Computed values

Crystal, Space group, System, Theory, Remark, Result
AgCuGa2O4, P-6m2, Cu vacancy, r²SCAN with HSE06 band edges, -, E(0/−) - E_VBM 0.06 eV; E_CBM - E(0/−) 1.58 eV
Ta2TeO8, C2/m, -, HSE, -, calculated energy band gap 4.4 eV
CaTh3C2, I4/mmm, -, r²SCAN, -, net spin moment 0.0 μB per atom
cubic YbHg(100) contact to rhombohedral KLaO2(10-14), -, -, r²SCAN+rVV10 with HSE06 band edges, this method failed a lab check: a barrier's change between two metals on one substrate, n-type barrier height 0.219 eV; p-type barrier height 4.91 eV
Si7C, Pm, at a pressure of 7.5 GPa, HSE, -, density of states N(E) averaged over approximately EF ± 0.2 eV 0.031 states/eV per atom
cation-ordered orthorhombic ZnTiN2, -, at a temperature of 600 K, r²SCAN, -, lattice contribution to the thermal conductivity along a within one grain of size 100 nm 5.9 W m-1 K-1; lattice thermal conductivity κL of an individual 100 nm crystallite along the b axis 5.8 W m-1 K-1; intragrain lattice thermal conductivity along c for a grain size of 100 nm 6.5 W m-1 K-1
CaInTe2, P4/mmm, -, r²SCAN+rVV10, -, 11 component of the elastic stiffness tensor in Voigt notation 74.9 GPa; 12 component of the elastic stiffness tensor in Voigt notation 35.0 GPa; 13 component of the elastic stiffness tensor in Voigt notation 26.5 GPa; 33 component of the elastic stiffness tensor in Voigt notation 74.0 GPa; 44 component of the elastic stiffness tensor in Voigt notation 13.5 GPa; 66 component of the elastic stiffness tensor in Voigt notation 36.7 GPa
cubic ZnSe(110)/orthorhombic MgGeN2(010) interface, -, -, r²SCAN+rVV10, -, ideal work of separation 0.79 J m-2; shortest nearest-neighbour distance across the interface 1.99 angstrom; interface dipole (ID) 0.57 eV
cubic Bi2Ru2O7(111)/cubic Cu(111) interface, -, -, r²SCAN+rVV10, -, ideal work of separation 1.88 J m-2; shortest nearest-neighbour distance across the interface 2.00 angstrom; ΔΦ (film relative to the substrate) 0.56 eV
C14H8Cd3N10S6, P-1, -, r²SCAN+rVV10, -, number of 1s electrons per hydrogen atom in filled states 0.6; VBM-referenced center of mass of the occupied H 1s partial DOS -6.24 eV; number of 3p electrons per sulfur atom in filled states 4.4; VBM-referenced center of mass of the occupied S 3p partial DOS -2.07 eV
GdLuTi4Ir4, P4/mmm, 1 + 1 superlattice, HSE, -, calculated energy band gap 0.0 eV
(100)-oriented Cs2TeF4 surface, P4/mmm, -, r²SCAN+rVV10, -, γ_surf 0.2 J m-2
C8H6Se2, P21/c, at a pressure of 2 GPa, HSE06+BSE, -, Eb (lowest direct exciton) 0.681 eV; first bright exciton energy EX 2.589 eV
AgCuAl2Te4, I-4, holes, HSE06 with spin–orbit coupling, -, maximum PF/τ at 300 K 6.1 ×10¹⁰ W/(m K² s); maximum PF/τ at 600 K 20 ×10¹⁰ W/(m K² s); maximum PF/τ at 900 K 36 ×10¹⁰ W/(m K² s)
KAu(IO3)4, P1, at a temperature of 300 K, r²SCAN, -, cutoff frequency for 50% of the phonon heat transport 27 1/cm; cutoff frequency for 90% of the phonon heat transport 149 1/cm
BaAs2, Pc, -, r²SCAN with spin–orbit coupling, "The undoped crystal's own electrons and holes change the coefficient by 10 μV/K or more up to 10¹⁹ per cm³ at 600 K and up to 10²⁰ at 900 K, and the second set's often at heavier doping and lower temperature too. Those values, of which some even have their sign reversed, hang on the gap, and on giving electrons and holes the same relaxation time. r2SCAN usually makes a gap too narrow. HSE06 gives these bands a gap of 0.82 eV", "relaxation-time-normalized electrical conductivity of the undoped crystal along its most conductive axis at 300 K 0.00015 ×10¹⁸ per Ω m s; relaxation-time-normalized electrical conductivity of the undoped crystal along its most conductive axis at 600 K 0.069 ×10¹⁸ per Ω m s; relaxation-time-normalized electrical conductivity of the undoped crystal along its most conductive axis at 900 K 0.66 ×10¹⁸ per Ω m s; σ/τ (no doping, second principal direction, T = 300 K) 0.00010 ×10¹⁸ per Ω m s; σ/τ (no doping, second principal direction, T = 600 K) 0.036 ×10¹⁸ per Ω m s; σ/τ (no doping, second principal direction, T = 900 K) 0.30 ×10¹⁸ per Ω m s"
FrCs3Br4, Cmmm, (010)-plane biaxial strain: -1.5%, r²SCAN, -, lattice parameter a 10.25 angstrom; unit-cell edge length b 14.77 angstrom; c-axis length 5.124 angstrom; theoretical density 4.032 g/cm3; mean nearest-neighbor separation 3.615 angstrom; shortest Fr–X distance (X in the first shell) 3.655 angstrom
ScRhAu2, P4/mmm, -, r²SCAN, "metallic, and in good metals electrons carry most of the heat", electronic thermal conductivity LσT at 300 K (Wiedemann–Franz) 46 W m-1 K-1; ratio of bulk modulus to shear modulus 2.66; longitudinal speed of sound 4.28 km/s; transverse wave speed cT 2.14 km/s; mean acoustic wave velocity 2.40 km/s; Debye temperature 281 K; amorphous limit of the lattice thermal conductivity 0.73 W m-1 K-1
Cu6CrO8, Pm-3, -, r²SCAN+U, -, phonon cut-off frequency ν_max 648 1/cm; frequency of the highest longitudinal optical (LO) mode at the Γ point 626 1/cm; average phonon frequency ⟨ω⟩ 348 1/cm; θD (from mean phonon frequency) 668 K; largest frequency gap in the phonon band structure 0 1/cm; vibrational zero-point energy 64.8 meV atom⁻¹
wurtzite-stannite Cu2CdSiSe4, -, -, r²SCAN, -, mean static relative permittivity εs 10.6; mean polar optical phonon energy 24 meV; ⟨ħω_ph⟩ 20 meV
amorphous Si0.58Zn0.27La0.15O1.65, -, -, r²SCAN+rVV10, a learned potential made the glass, "constant-volume specific heat (harmonic approximation, 500 K) 0.677 J/(g K); constant-volume specific heat (harmonic approximation, 600 K) 0.712 J/(g K)"
IrSiSe, P21/c, -, r²SCAN, -, bulk modulus B 157 GPa
Lu6RuO12, R-3, -, r²SCAN, -, volume 13 Å^3/atom
La2Pd2O5, P42/m, -, r²SCAN, -, average on-site force constant of La 180 N/m; average on-site force constant of Pd 329 N/m; average on-site force constant of O 171 N/m